We ran r2SCAN+rVV10 on TlNbI₃Br₂Cl (102) (space group P1) and found that its E_surf is 0.17 J m⁻². When NaSbTe₂ (space group R3m) is calculated with PET-MAD-S 1.6 (machine-learned potential), the lowest zone-centre optic mode frequency (negative when imaginary) is 59.56 cm⁻¹. When Hg2AsCl2 (space group C2/m) is calculated with hybrid DFT (HSE06), the calculated smallest direct gap is 2.75 eV, the calculated SOC-corrected band gap is 2.16 eV and the calculated E_g^dir (with SOC) is 2.74 eV. We ran AM05 on Y₂NiZn (space group P4/mmm) and found that its mean density of states in a window of roughly ±0.2 eV centred on E_F is 0.609 states/eV per atom and its average v_F is 4.302 10⁵ m/s. When Co₅Pt₂ (space group C2/m) is calculated with DFT (r2SCAN), the formation enthalpy is -0.07 eV per atom. We ran rVV10 on CaCrCoC₂ (space group I-4m2) (parallel magnetic moments) (remark: doubtful) and found that its largest single-site spin moment (m_max) is 0.360 μB. When AgCuHgSiSe₄ (space group I-4) is calculated with r2SCAN + SOC (remark: The undoped crystal's own electrons and holes change the coefficient by 10 μV/K or more up to 10¹⁸ per cm³ at 300 K, up to 10¹⁹ at 600 K and up to 10²⁰ at 900 K, and the second set's often at heavier doping and lower temperature too. Those values, of which some even have their sign reversed, hang on the gap, and on giving electrons and holes the same relaxation time. r2SCAN usually makes a gap too narrow. HSE06 gives these bands a gap of 0.80 eV), the intrinsic conductivity normalised by the relaxation time τ at room temperature is 0.076 ×10¹⁸ per Ω m s, the intrinsic conductivity normalised by the relaxation time τ at 600 K is 0.77 ×10¹⁸ per Ω m s and the intrinsic conductivity normalised by the relaxation time τ at 900 K is 2.2 ×10¹⁸ per Ω m s. We ran DFT (r2SCAN) on GdAg₂InO₄ (space group P-3m1) and found that its Curie–Weiss temperature is -34 K.